Computed values

r2SCAN meta-GGA gives Ni3GaSi5 in P3m1 a volume of the conventional unit cell of 118.4 Å³ and a number of atoms in the cell of 9.
MACE-MPA-0 (machine-learned potential) gives HgBe3STe3 in Amm2 a unit cell volume of 379.4 Å³ and a number of atoms in the cell of 16.